Computed values

PET-OMat-S (machine-learned potential) run on AgCuAl3(110) [I4mm], 11.9 Å thick finished: surface formation energy = 1.0 J/m²
DFT (LDA) run on LaTlSSe(11-20) [R3m], 10.7 Å thick (remark: doubtful: it includes the strain energy of another functional's geometry) finished: surface formation energy = 0.7 J/m²
r²SCAN+rVV10 run on As16S17(111) [P2] finished: surface formation energy = 0.1 J/m²
DFT (r2SCAN) run on Zn2GeO4 (zinc germanate) [R-3], (11-20) slab, top layer O, then 2 O finished: surface formation energy = 1.1 J/m²
DFT (r2SCAN) run on Sc6IrAg5 [Cmmm], (111) surface finished: surface formation energy = 1.3 J/m²
hybrid DFT (HSE06) run on Nb3WCN3 [P3m1], (11-20) surface, 5.9 Å film (remark: doubtful: it includes the strain energy of another functional's geometry) finished: surface formation energy = 3.4 J/m²
DFT (r2SCAN) run on La2RhGe3(11-21) [P6/mmm] finished: surface formation energy = 1.1 J/m²
DFT (LDA) run on Ba2CuO3(100) [Immm], 9.4 Å thick (remark: doubtful: it includes the strain energy of another functional's geometry) finished: surface formation energy = 1.4 J/m²
DFT (r2SCAN) run on TaCrP [Pnma], (210) surface, ending in P over Ta finished: surface formation energy = 1.9 J/m²
TM run on Cs2SnCl2At2 [I4/mmm], (100) surface, 5.6 Å film (remark: doubtful: it includes the strain energy of another functional's geometry) finished: surface formation energy = 0.1 J/m²
r²SCAN+rVV10 run on Tl4SnS4(102) [P2/m] finished: surface formation energy = 0.2 J/m²
DFT (r2SCAN) run on YAg3Si2O7(0001) [P63/m] (remark: perhaps lowered by a distortion) finished: surface formation energy = 1.1 J/m²